Simulation summary

Within HSE06 hybrid DFT, ruarsite (RuAsS) is found to have a unit cell volume of 190.8 Å³ and a number of formula units Z of 4.
VSi3C4 (space group P-43m) was studied in r2SCAN meta-GGA, where its unit-cell volume equals 86.40 Å³ and its number of formula units Z equals 1.